Computed values

SnSb4Se7 in P-3m1, No. 164 | r2SCAN+rVV10 | energy above hull 22 meV/atom | cohesive energy 3.09 eV/atom | density 5.91 g/cm³ | formation energy with spin-orbit coupling -0.289 eV/atom
AsTeBr in P3m1 | r2SCAN+rVV10 | energy above hull 0.0 meV/atom | cohesive energy 2.60 eV/atom | density 5.45 g/cm³ | formation energy with spin-orbit coupling -0.247 eV/atom
ordered Ba0.75Ca0.25S in Cmmm, No. 65 | r2SCAN+rVV10 | energy above hull 56 meV/atom | cohesive energy 5.05 eV/atom | density 3.99 g/cm³
Cu6MnTaSe8 in F-43m, No. 216 | r2SCAN | energy above hull 18 meV/atom | cohesive energy 3.90 eV/atom | density 5.78 g/cm³ | formation energy with spin-orbit coupling -0.478 eV/atom
SrReO4F in C2/m, No. 12 | r2SCAN | energy above hull 81 meV/atom | cohesive energy 5.63 eV/atom | density 4.31 g/cm³ | formation energy with spin-orbit coupling -2.540 eV/atom
Pb3(XeF2)11(PF6)6 in C2/m, No. 12 | r2SCAN+rVV10 | energy above hull 0.0 meV/atom | cohesive energy 2.99 eV/atom | density 4.40 g/cm³ | formation energy with spin-orbit coupling -1.932 eV/atom
K4AgAuP2 in C2/m | r2SCAN+rVV10 | energy above hull 0.0 meV/atom | cohesive energy 2.73 eV/atom | density 3.99 g/cm³ | formation energy with spin-orbit coupling -0.512 eV/atom
BaAg2MgF6 in P21/c, No. 14 | r2SCAN | energy above hull 77 meV/atom | cohesive energy 4.27 eV/atom | density 5.37 g/cm³
CsRb2YF6 in C2/m, No. 12 | r2SCAN | energy above hull 32 meV/atom | cohesive energy 4.70 eV/atom | density 3.76 g/cm³
YTiTaO6 in P21/c | r2SCAN | energy above hull 0.0 meV/atom | cohesive energy 7.24 eV/atom | density 6.50 g/cm³ | formation energy with spin-orbit coupling -3.486 eV/atom
TlInZrBr6 in P-31c, No. 163 | r2SCAN+rVV10 | energy above hull 61 meV/atom | cohesive energy 3.45 eV/atom | density 4.58 g/cm³ | formation energy with spin-orbit coupling -1.219 eV/atom
YbYAl6(BO3)8 in R32 | r2SCAN | energy above hull 0.0 meV/atom | cohesive energy 6.68 eV/atom | density 4.14 g/cm³ | formation energy with spin-orbit coupling -3.052 eV/atom
C4H10Cl2N10Zn in C2/c, No. 15 | r2SCAN+rVV10 | energy above hull 203 meV/atom | cohesive energy 4.15 eV/atom | density 1.94 g/cm³
BiHgTeI in P3m1 | r2SCAN+rVV10 | energy above hull 107 meV/atom | cohesive energy 2.01 eV/atom | density 6.77 g/cm³ | formation energy with spin-orbit coupling -0.124 eV/atom
Chevrel-phase lead molybdenum sulfide | r2SCAN | energy above hull 0.0 meV/atom | cohesive energy 4.81 eV/atom | density 5.99 g/cm³ | formation energy with spin-orbit coupling -0.778 eV/atom [lab value: density 6.18 g/cm³ (Chevrel)]
RbTl2AgBr4 in Cmcm, No. 63 | r2SCAN+rVV10 | energy above hull 42 meV/atom | cohesive energy 2.88 eV/atom | density 5.49 g/cm³ | formation energy with spin-orbit coupling -1.006 eV/atom
C16H14N4O4 in P21/c, No. 14 | r2SCAN+rVV10 | energy above hull 240 meV/atom | cohesive energy 5.11 eV/atom | density 1.49 g/cm³
Na2PdCr2O8 in P-1, No. 2 | r2SCAN | energy above hull 5 meV/atom | cohesive energy 4.51 eV/atom | density 3.60 g/cm³
eriochalcite (CuCl2·2H2O) | r2SCAN+U+rVV10 | energy above hull 0.0 meV/atom | density 2.66 g/cm³ [lab value: density 2.53 g/cm³]
Zn(H2SO4)2(HSO4)2 in P21/c, No. 14 | r2SCAN+rVV10 | energy above hull 0.0 meV/atom | cohesive energy 4.05 eV/atom | density 2.67 g/cm³
Ag3Mn3VSe8 in R-3m, No. 166 | r2SCAN | energy above hull 23 meV/atom | cohesive energy 3.46 eV/atom | density 6.20 g/cm³
Cs2K2ZnSb2 in R-3m, No. 166 | r2SCAN+rVV10 | energy above hull 39 meV/atom | cohesive energy 2.07 eV/atom | density 3.28 g/cm³ | formation energy with spin-orbit coupling -0.548 eV/atom
C9H8N2S5 in P-1, No. 2 | r2SCAN+rVV10 | energy above hull 276 meV/atom | cohesive energy 4.62 eV/atom | density 1.66 g/cm³
Na3Sc3TiTe8 in R-3m, No. 166 | r2SCAN+rVV10 | energy above hull 34 meV/atom | cohesive energy 3.99 eV/atom | density 4.78 g/cm³ | formation energy with spin-orbit coupling -1.252 eV/atom
Ca3MgNp2N6 in C2/m | r2SCAN | energy above hull 29 meV/atom | cohesive energy 5.18 eV/atom | density 6.84 g/cm³ | formation energy with spin-orbit coupling -1.416 eV/atom
Sr2MgBr6 in P21/c | r2SCAN+rVV10 | energy above hull 0.0 meV/atom | cohesive energy 3.81 eV/atom | density 4.26 g/cm³
Cs6OCl4 in R-3c, No. 167 | r2SCAN+rVV10 | energy above hull 7 meV/atom | cohesive energy 3.19 eV/atom | density 3.86 g/cm³
AcBiCr2O6 in R3 | r2SCAN+U | energy above hull 12 meV/atom | density 8.69 g/cm³ | formation energy with spin-orbit coupling -2.474 eV/atom
CsZnInI4 in P21/m, No. 11 | r2SCAN+rVV10 | energy above hull 9 meV/atom | cohesive energy 2.52 eV/atom | density 4.75 g/cm³ | formation energy with spin-orbit coupling -0.949 eV/atom
Cu2HfTeSeS in C2/m | r2SCAN | energy above hull 60 meV/atom | cohesive energy 4.47 eV/atom | density 6.69 g/cm³ | formation energy with spin-orbit coupling -0.811 eV/atom
Cs2GeSiTe4 in Fddd, No. 70 | r2SCAN+rVV10 | energy above hull 74 meV/atom | cohesive energy 3.14 eV/atom | density 4.39 g/cm³ | formation energy with spin-orbit coupling -0.580 eV/atom
CsCo(SO4)2 in P-1, No. 2 | r2SCAN+U | energy above hull 3 meV/atom | density 3.52 g/cm³